Computed values

## rhombohedral Be2Ti3N4 [R-3m]
DFT (PBE) results
calculated density: 4.60 g/cm³
signed distance to the hull of all other phases (positive above): 213 meV/atom
cohesive energy E_c: 6.17 eV per atom
density of states at the Fermi level: 0.32 per eV per atom